Crystal; Symmetry; Method; Result
Ni3CuZn4; I4/mmm; r²SCAN; "elastic stiffness constant C11 221 GPa; elastic stiffness constant C12 117 GPa; elastic stiffness constant C13 143 GPa; elastic stiffness constant C33 191 GPa; elastic stiffness constant C44 106 GPa; elastic stiffness constant C66 87.8 GPa"
copper indium disulfide; Pnma, orthorhombic; r²SCAN; "elastic stiffness constant C44 25.4 GPa; elastic stiffness constant C55 31.5 GPa; elastic stiffness constant C66 26.7 GPa"
Ba2Ca2P2S; I4/mmm, tetragonal; r²SCAN+rVV10; "elastic stiffness constant C11 112 GPa; elastic stiffness constant C12 8.8 GPa; elastic stiffness constant C13 12.9 GPa; elastic stiffness constant C33 105 GPa; elastic stiffness constant C44 5.2 GPa; elastic stiffness constant C66 23.1 GPa"
Rb2MoS4; Pnma; r²SCAN+rVV10; "elastic stiffness constant C44 7.9 GPa; elastic stiffness constant C55 10.9 GPa; elastic stiffness constant C66 9.1 GPa"